Computed values

monoclinic CuFeF6 [P21/c] was studied in r²SCAN+U, where its calculated E_g^dir equals 1.86 eV.

Within HSE06, GePS [Cmcm] is found to have a calculated E_g^dir of 1.61 eV.

Within HSE06, orthorhombic BaSrMn3As4 [Amm2] is found to have a calculated E_g^dir of 0.62 eV.

monoclinic Cs3ScSiS5 [C2/m] was studied in HSE06, where its calculated E_g^dir equals 3.41 eV, its crystallographic density D_x equals 2.79 g/cm3 and its energy relative to competing phases equals 70 meV per atom.

triclinic HgAlF4 [P-1] was studied in HSE06, where its calculated E_g^dir equals 4.52 eV and its bandgap calculated with spin–orbit coupling (SOC) equals 4.36 eV.

orthorhombic Cs2Cu2SnS4 [Ibam] was studied in r²SCAN, where its calculated E_g^dir equals 1.46 eV.

cubic Y2MnTe4 [Fd-3m] was studied in PBE, where its calculated E_g^dir equals 0.56 eV.

rhombohedral rubidium tin bromide (RbSnBr3) [R-3] was studied in HSE06, where its calculated E_g^dir equals 3.92 eV.

tetragonal cesium tetrafluoroargentate(III) (CsAgF4) [I4/mcm] was studied in HSE06, where its calculated E_g^dir equals 4.05 eV.

Within r²SCANh, orthorhombic barium zincate (BaZnO2) [Pnma] is found to have a calculated E_g^dir of 3.56 eV and a crystallographic density D_x of 6.18 g/cm3.

Within HSE06, TlAu3Se2 [P21/m] is found to have a calculated E_g^dir of 1.50 eV.

orthorhombic BaAu2P4 [Fddd] was studied in r²SCAN+rVV10, where its calculated E_g^dir equals 0.86 eV.

Within HSE06, orthorhombic Ba2ZrTiO6 [Amm2] is found to have a calculated E_g^dir of 4.69 eV.

tetragonal SrAu2O2 [I41/amd] was studied in HSE06, where its calculated E_g^dir equals 2.23 eV.

Within r²SCAN+rVV10, monoclinic KGdSiTe4 [P21] is found to have a calculated E_g^dir of 1.45 eV.

orthorhombic VIBr [Pca21] was studied in HSE06, where its calculated E_g^dir equals 3.32 eV.

Within HSE06, cubic NbVF6 [Fm-3m] is found to have a calculated E_g^dir of 1.85 eV.

CsLuO2 [R-3m] was studied in HSE06, where its calculated E_g^dir equals 4.09 eV.

orthorhombic Pb2OIBr [Cmme] was studied in r²SCAN+rVV10, where its calculated E_g^dir equals 1.22 eV.

Within r²SCAN+U, CrTaF7 [C2/c] is found to have a calculated E_g^dir of 1.63 eV.

Within r²SCAN, trigonal Rb3Bi3O8 [P-3m1] is found to have a calculated E_g^dir of 1.41 eV.

GdFeO3-type NaPaO3 was studied in r²SCAN, where its calculated E_g^dir equals 3.49 eV.

monoclinic LiSr3BeAs3 [P21/m] was studied in HSE06, where its calculated E_g^dir equals 1.84 eV.

tetragonal Rb2PoBr6 [I4/m] was studied in HSE06, where its calculated E_g^dir equals 3.55 eV.

ZnC2H6 [Pnnm] was studied in HSE06, where its calculated E_g^dir equals 5.79 eV.

NaScS2 [R-3m] was studied in HSE06, where its calculated E_g^dir equals 3.69 eV, its crystallographic density D_x equals 2.73 g/cm3 and its energy relative to competing phases equals -160 meV per atom.

Mg2HfTiO6 [R3] was studied in HSE06, where its calculated E_g^dir equals 5.50 eV.

orthorhombic lithium fluorosilicate (Li2SiF6) [Immm] was studied in HSE06, where its calculated E_g^dir equals 9.84 eV.

RbPbSb [P63mc] was studied in HSEsol, where its calculated E_g^dir equals 0.80 eV, its crystallographic density D_x equals 5.85 g/cm3 and its energy relative to competing phases equals -19 meV per atom.

rhombohedral Fe3AlO6 [R3] was studied in r²SCAN+U, where its calculated E_g^dir equals 2.55 eV.

Within HSE06, monoclinic Ba4GaTe5 [C2/m] is found to have a calculated E_g^dir of 2.18 eV.

Within HSE06, cubic La3Au3Bi4 [I-43d] is found to have a calculated E_g^dir of 0.80 eV, a crystallographic density D_x of 11.03 g/cm3 and an energy relative to competing phases of -77 meV per atom.